At the r²SCAN level, Nd24C2O35 (P-1) shows a crystal density of 7.07 g/cm³ and a decomposition energy (negative if stable) of 26 meV atom⁻¹. According to HSEsol, Ti2MoCo (P4/mmm) has a magnetic moment per atom of 0.09 μ_B/atom.